Computed values

tetragonal Fe5Te4 in P4mm, tetragonal by r2SCAN → cell volume V 205.6 Å³, number of formula units Z 1, volume per atom 22.84 Å³
trigonal HgI6RhTl in P312, trigonal by r²SCAN-L → cell volume V 361.9 Å³, number of formula units Z 1, volume per atom 40.21 Å³
monoclinic zirconium germanate in P2/c, monoclinic by rigid-ion Morse (force field) → cell volume V 146.5 Å³, number of formula units Z 2, volume per atom 12.21 Å³
In3GaAs2Sb2 in C2/m by r2SCAN → cell volume V (16 atoms) 392.0 Å³
trigonal CsF6RbZr in P-3m1, trigonal by PBEsol → cell volume V 329.5 Å³, number of formula units Z 2
AlB2-type VB2 in P6/mmm by PBEsol → cell volume V 23.03 Å³, number of formula units Z 1
Ba3NdInO6 in R-3c by HSE06 → cell volume V (hexagonal axes) 1155 Å³, number of atoms in the cell 66
YRh2 in Fd-3m by r2SCAN → cell volume V (24 atoms) 421.6 Å³